La2NiGaSe5 (Cmc21); DFT-HSE06; largest sphere-integrated Ni moment magnitude: 0.93 μ_B
Mn3O4F2 (C2/m, no. 12); DFT-HSE06; largest sphere-integrated Mn moment magnitude: 3.37 μ_B